Calculated properties

formula & symmetry & system & theory & remark & result \\
\hline
cubic K$_2$LiAlF$_6$ & - & electrons in the conduction band & r2SCAN + spin-orbit coupling & - & thermopower at 600 K for a doping level of 1e+18 cm⁻³ -510 uV/K; thermopower at 600 K for a doping level of 1e+19 cm⁻³ -313 uV/K; thermopower at 600 K for a doping level of 1e+20 cm⁻³ -136 uV/K \\
Ir2 Ru1 V1 & No. 40 & - & r2SCAN & - & real permittivity ε′ at 633 nm 16; absorptive part ε$_2$ of the complex permittivity for 633 nm light 48 \\
Ba6 I3 P1 Te2 & No. 12 & - & r2SCAN+rVV10 & - & electric field gradient V$_{zz}$ at P 0.77 ×10²¹ V/m²; quadrupole asymmetry parameter for phosphorus 0.22; electric field gradient V$_{zz}$ at Te 2.32 ×10²¹ V/m²; quadrupole asymmetry parameter for tellurium 0.06 \\
Sc2Ni9Ga & P4/mmm & - & PBEsol & - & E$_f$ -0.38 eV atom⁻¹ \\
HgCdTe2 & Cm & - & HSE06 + spin-orbit coupling & - & n$_i$(300 K) 2.5e+14 cm^-3; n$_i$(600 K) 7e+16 cm^-3; n$_i$(900 K) 6.2e+17 cm^-3 \\
trigonal Sb$_2$Te (0001)/tetragonal AgAlTe$_2$ (101) & - & - & r2SCAN+rVV10 with HSE06 band edges & this method failed a lab check: a barrier's change between two metals on one substrate & n-type Schottky barrier height 1.11 eV; p-type Schottky barrier height 0.86 eV \\
Al3 V2 Zn3 & No. 21 & - & MACE-MPA-0 (machine-learned potential) & - & E$_f$ -0.11 eV atom⁻¹ \\
C1 Mg1 Zr3 & No. 221 & - & MS-PBEl & - & E$_f$ -0.38 eV atom⁻¹ \\
InGa3Se4 & P63mc & - & r2SCAN+rVV10 & - & first moment of the normalized indium partial phonon density of states 127 cm-1; first moment of the normalized gallium partial phonon density of states 169 cm-1; first moment of the normalized selenium partial phonon density of states 149 cm-1 \\
Bi2 Li3 Pr1 & No. 164 & - & r2SCAN & - & reflectance at 450 nm 43 %; reflectance at 550 nm 38 %; reflectance at 633 nm 44 %; reflectance at 650 nm 45 % \\
Al1 F9 Sc2 & No. 164 & electrons in the conduction band & r2SCAN + spin-orbit coupling & The electrons are so heavy that they may hop rather than move in bands, which the calculation assumes & maximum S²σ/τ at room temperature 29 ×10¹⁰ W/(m K² s); maximum S²σ/τ at 600 K 36 ×10¹⁰ W/(m K² s); maximum S²σ/τ at 900 K 37 ×10¹⁰ W/(m K² s) \\
NaCl-type cerium monosulfide & - & - & AM05 & - & magnetic moment per atom 0.00 μB per atom \\